DFT results

| crystal | symmetry | theory | result |
|---|---|---|---|
| orthorhombic SrHgAl | Imm2 | DFT-r2SCAN | bare intraband plasma frequency ħω_p 3.55 eV; lowest of the three principal unscreened plasma energies 3.26 eV; energy of the lowest plasmon mode 9.99 eV; αs (opaque sample) 44 %; daylight transmittance of a 10 nm film 24 %; hyperbolic bandwidth 0.00 eV |
| rhombohedral Ca7In10 | R-3m | DFT-r2SCAN | bare intraband plasma frequency ħω_p 2.77 eV; lowest of the three principal unscreened plasma energies 2.61 eV; energy of the lowest plasmon mode 10.94 eV; quasi-static Q_LSPR (−ε1/ε2) at 633 nm 0.26; αs (opaque sample) 38 %; daylight transmittance of a 10 nm film 23 % |
| orthorhombic MoPd2Ge3 | Pmc21 | DFT-r2SCAN | bare intraband plasma frequency ħω_p 3.20 eV; lowest of the three principal unscreened plasma energies 2.23 eV; energy of the lowest plasmon mode 18.93 eV; αs (opaque sample) 49 %; daylight transmittance of a 10 nm film 22 %; hyperbolic bandwidth 0.00 eV |
| cubic NiP3 | Im-3 | DFT-r2SCAN | bare intraband plasma frequency ħω_p 2.66 eV; αs (opaque sample) 50 %; daylight transmittance of a 10 nm film 18 %; interband ε2 averaged over 800–2500 nm 24 |
| rhombohedral La6CoIr2Au | R3 | DFT-r2SCAN | bare intraband plasma frequency ħω_p 2.00 eV; energy of the lowest plasmon mode 11.08 eV; quasi-static Q_LSPR (−ε1/ε2) at 633 nm 0.09; αs (opaque sample) 45 %; daylight transmittance of a 10 nm film 29 %; hyperbolic bandwidth 0.00 eV |
| Co3Sn2Se2 | R-3m | DFT-r2SCAN | bare intraband plasma frequency ħω_p 1.70 eV; lowest of the three principal unscreened plasma energies 1.54 eV; energy of the lowest plasmon mode 18.64 eV; αs (opaque sample) 53 %; daylight transmittance of a 10 nm film 27 %; hyperbolic bandwidth 0.00 eV |
| monoclinic Nb5Ru6In | P2/m | DFT-r2SCAN | bare intraband plasma frequency ħω_p 3.06 eV; lowest of the three principal unscreened plasma energies 2.48 eV; energy of the lowest plasmon mode 23.20 eV; αs (opaque sample) 40 %; daylight transmittance of a 10 nm film 12 %; hyperbolic bandwidth 0.00 eV |
| Sr3Ag4Al2 | C2/m | DFT-r2SCAN | bare intraband plasma frequency ħω_p 3.19 eV; lowest of the three principal unscreened plasma energies 2.43 eV; energy of the lowest plasmon mode 8.53 eV; quasi-static Q_LSPR (−ε1/ε2) at 633 nm 0.60; αs (opaque sample) 34 %; daylight transmittance of a 10 nm film 32 % |
| orthorhombic Ca2Au3Sb | Pmm2 | DFT-r2SCAN | bare intraband plasma frequency ħω_p 5.05 eV; lowest of the three principal unscreened plasma energies 4.52 eV; energy of the lowest plasmon mode 2.10 eV; spectral width of the transmission window above the plasmon 0.00 eV; quasi-static Q_LSPR (−ε1/ε2) at 633 nm 0.01; αs (opaque sample) 45 % |
| orthorhombic SrCaAgZn | Amm2 | DFT-r2SCAN | bare intraband plasma frequency ħω_p 4.25 eV; lowest of the three principal unscreened plasma energies 3.43 eV; energy of the lowest plasmon mode 9.24 eV; quasi-static Q_LSPR (−ε1/ε2) at 633 nm 1.0; αs (opaque sample) 28 %; daylight transmittance of a 10 nm film 47 % |
| tetragonal Sr5AuZn2 | I4/mcm | DFT-r2SCAN | bare intraband plasma frequency ħω_p 2.26 eV; lowest of the three principal unscreened plasma energies 1.82 eV; energy of the lowest plasmon mode 8.87 eV; quasi-static Q_LSPR (−ε1/ε2) at 633 nm 0.84; αs (opaque sample) 35 %; daylight transmittance of a 10 nm film 43 % |